DFT results

formula; symmetry; method; conventional cell volume (Z = 1) [Å³]
Ca3AuIn3SiGe; P-6; PET-MAD-S 1.6 (machine-learned potential); 209.5